At the r2SCAN level, tetragonal Ti2TaGe [No. 123] shows a D_calc of 8.87 g/cm^3, an E_hull (compound itself excluded from the hull) of 117 meV/atom, a cohesive energy (E_coh) of 5.69 eV per atom and a density of states at the Fermi level of 0.78 per eV per atom.